r2SCAN meta-GGA run on Zn2Hf3Y2 (R3m, no. 160) finished: Hf–Zn nearest-neighbor distance = 2.72 Å, nearest-neighbour spacing d(Hf–Hf) = 2.86 Å, Y–Zn nearest-neighbor distance = 2.96 Å
r2SCAN meta-GGA run on CoCN2 (P63/mmc) finished: C–N nearest-neighbor distance = 1.23 Å, Co–N nearest-neighbor distance = 2.14 Å
r2SCAN meta-GGA run on Pd3Ba4 (R-3m, no. 166) finished: Ba–Pd nearest-neighbor distance = 3.31 Å
r2SCAN meta-GGA run on Ti4MgSe8 (C2/m, no. 12) finished: Ti–Se nearest-neighbor distance = 2.52 Å, Mg–Se nearest-neighbor distance = 2.69 Å
r2SCAN+rVV10 run on BiNa2Rb4Sb (P-6m2, no. 187) finished: Na–Bi nearest-neighbor distance = 3.31 Å, Na–Sb nearest-neighbor distance = 3.31 Å, nearest-neighbour spacing d(Rb–Rb) = 3.78 Å, Rb–Na nearest-neighbor distance = 3.81 Å
r2SCAN+rVV10 run on Ag3Ba2LiSb4 (P-4m2, no. 115) finished: Ag–Sb nearest-neighbor distance = 2.73 Å, Li–Sb nearest-neighbor distance = 2.84 Å, Ba–Sb nearest-neighbor distance = 3.62 Å
r2SCAN meta-GGA run on Ca2Au4InAl3 (P-4m2) finished: Au–Al nearest-neighbor distance = 2.49 Å, Au–In nearest-neighbor distance = 2.72 Å, Ca–Au nearest-neighbor distance = 3.33 Å
r2SCAN+rVV10 run on BiAuS2 (P2/c) finished: Au–S nearest-neighbor distance = 2.28 Å, Bi–S nearest-neighbor distance = 2.66 Å
r2SCAN+rVV10 run on CrTe2I (C2/m, no. 12) finished: Cr–Te nearest-neighbor distance = 2.69 Å, Cr–I nearest-neighbor distance = 2.81 Å
r2SCAN meta-GGA run on La3N2S (P-3m1, no. 164) finished: La–N nearest-neighbor distance = 2.58 Å, La–S nearest-neighbor distance = 2.97 Å
r2SCAN meta-GGA run on SnAlTi6 (P-6m2, no. 187) finished: Ti–Al nearest-neighbor distance = 2.87 Å, nearest-neighbour spacing d(Ti–Ti) = 2.87 Å, Ti–Sn nearest-neighbor distance = 2.89 Å
r2SCAN+rVV10 run on BaGeTe2 (C2/c, no. 15) finished: Ge–Te nearest-neighbor distance = 2.76 Å, Ba–Te nearest-neighbor distance = 3.42 Å
r2SCAN meta-GGA run on IrRh14Ni (Amm2, no. 38) finished: Ni–Rh nearest-neighbor distance = 2.65 Å, Rh–Ir nearest-neighbor distance = 2.66 Å, nearest-neighbour spacing d(Rh–Rh) = 2.66 Å
r2SCAN meta-GGA run on Ga3IrNb12 (Pmmm, no. 47) finished: nearest-neighbour spacing d(Nb–Nb) = 2.46 Å, Nb–Ga nearest-neighbor distance = 2.85 Å, Nb–Ir nearest-neighbor distance = 2.85 Å
r2SCAN meta-GGA run on Co2TbSi2 (I4/mmm, no. 139) finished: Co–Si nearest-neighbor distance = 2.25 Å, Tb–Si nearest-neighbor distance = 3.01 Å
r2SCAN meta-GGA run on LuRb3F6 (C2/m, no. 12) finished: Lu–F nearest-neighbor distance = 2.13 Å, Rb–F nearest-neighbor distance = 2.71 Å
r2SCAN meta-GGA run on Hf2YBa3O9 (P-3m1, no. 164) finished: Hf–O nearest-neighbor distance = 2.05 Å, Y–O nearest-neighbor distance = 2.22 Å, Ba–O nearest-neighbor distance = 2.99 Å
r2SCAN meta-GGA run on RuTi5 (P63/mmc, no. 194) finished: Ti–Ru nearest-neighbor distance = 2.53 Å, nearest-neighbour spacing d(Ti–Ti) = 2.67 Å
r2SCAN+rVV10 run on CdS (P63mc, no. 186) finished: Cd–S nearest-neighbor distance = 2.53 Å
r2SCAN+rVV10 run on In3Tl4NaBr8 (R-3m, no. 166) finished: Na–Br nearest-neighbor distance = 3.09 Å, In–Br nearest-neighbor distance = 3.24 Å, Tl–Br nearest-neighbor distance = 3.27 Å
r2SCAN+rVV10 run on C8H6CdCl2N4 (Cmcm, no. 63) finished: C–H nearest-neighbor distance = 1.08 Å, C–N nearest-neighbor distance = 1.33 Å, nearest-neighbour spacing d(N–N) = 1.33 Å, nearest-neighbour spacing d(C–C) = 1.39 Å, Cd–N nearest-neighbor distance = 2.36 Å, Cd–Cl nearest-neighbor distance = 2.59 Å
r2SCAN meta-GGA run on AlZnIr2Ni2Ti2 (P-4m2, no. 115) finished: Ir–Al nearest-neighbor distance = 2.59 Å, Ti–Ir nearest-neighbor distance = 2.59 Å, Ni–Zn nearest-neighbor distance = 2.61 Å, Ti–Ni nearest-neighbor distance = 2.61 Å
r2SCAN meta-GGA run on Al11NiY (C2/m, no. 12) finished: Ni–Al nearest-neighbor distance = 2.55 Å, nearest-neighbour spacing d(Al–Al) = 2.56 Å, Y–Al nearest-neighbor distance = 3.24 Å
r2SCAN meta-GGA run on AlAg2Sr (Pnma, no. 62) finished: Ag–Al nearest-neighbor distance = 2.69 Å, Sr–Ag nearest-neighbor distance = 3.20 Å
r2SCAN+U run on MnPO4 (C2/c, no. 15) finished: P–O nearest-neighbor distance = 1.52 Å, Mn–O nearest-neighbor distance = 1.87 Å
r2SCAN+rVV10 run on CuCsS (Cmcm, no. 63) finished: Cu–S nearest-neighbor distance = 2.14 Å, Cs–S nearest-neighbor distance = 3.48 Å
r2SCAN+U run on NpCoHgO6 (C2/c, no. 15) finished: Co–O nearest-neighbor distance = 1.89 Å, Np–O nearest-neighbor distance = 1.95 Å, Hg–O nearest-neighbor distance = 2.03 Å
r2SCAN meta-GGA run on HoSeF (Pnma, no. 62) finished: Ho–F nearest-neighbor distance = 2.26 Å, Ho–Se nearest-neighbor distance = 2.82 Å
r2SCAN meta-GGA run on AuCu2GeS4 (I-42m, no. 121) finished: Ge–S nearest-neighbor distance = 2.25 Å, Cu–S nearest-neighbor distance = 2.28 Å, Au–S nearest-neighbor distance = 2.47 Å
r2SCAN+rVV10 run on C7H6O5 (P21/c, no. 14) finished: H–O nearest-neighbor distance = 0.97 Å, C–H nearest-neighbor distance = 1.08 Å, C–O nearest-neighbor distance = 1.25 Å, nearest-neighbour spacing d(C–C) = 1.38 Å
r2SCAN+rVV10 run on AlGeSe3 (P-31m, no. 162) finished: nearest-neighbour spacing d(Ge–Ge) = 2.33 Å, Ge–Se nearest-neighbor distance = 2.36 Å, Al–Se nearest-neighbor distance = 2.61 Å
r2SCAN meta-GGA run on GaAg3La2 (Pmm2, no. 25) finished: Ag–Ga nearest-neighbor distance = 2.68 Å, nearest-neighbour spacing d(Ag–Ag) = 2.79 Å, La–Ag nearest-neighbor distance = 3.27 Å